Computed values

barium lanthanum titanium oxide (BaLaTi2O5) (No. 123), Ca at the Ba position, 1-in-4 replacement by r2SCAN meta-GGA -> electronic DOS in a window of about ±0.4 eV centered on the Fermi energy 0.349 states/eV per atom